Within PBEsol, chalcostibite CuSbS2 (space group Pnma) (+1% uniaxial strain along [001]) is found to have a calculated bandgap energy of 0.66 eV. Experiment gives CuSbS2 (Pnma) a band gap of 1.5 eV (direct, p-type).